DFT results

hexagonal EuCdPb (space group P6₃mc), dilute-limit Pd incorporation; r2SCAN meta-GGA (remark: it replaces Cd); solution energy E_sol at solute saturation: 0.09 eV; volume difference relative to the pure host: -12.1 Å³ per solute atom
η2-CuAl (space group C2/m), dilute-limit Pt incorporation; r2SCAN meta-GGA (remark: it replaces Cu); solution energy E_sol at solute saturation: 0.28 eV; volume difference relative to the pure host: 5.0 Å³ per solute atom